Simulation summary

Task: estimate the AMSET without the carriers' screening of phonons (r2SCAN's bands fitted to HSE06's, with spin-orbit coupling) result for AuYTe2 (#156) (temperature: 900, bands: hse06, carriers: holes, doping: 19).
Answer: Seebeck coefficient with 10¹⁹ holes per cm³ at 900 K by AMSET 391 μV/K, peak power factor with holes at 900 K by AMSET 19.4 μW/(cm K²), peak power factor with holes at 900 K by AMSET along the best axis 20.0 μW/(cm K²), ratio of the best axis's peak power factor with holes at 900 K by AMSET to the worst axis's at that doping 1.1 and peak figure of merit with holes at 900 K for an assumed lattice 0.94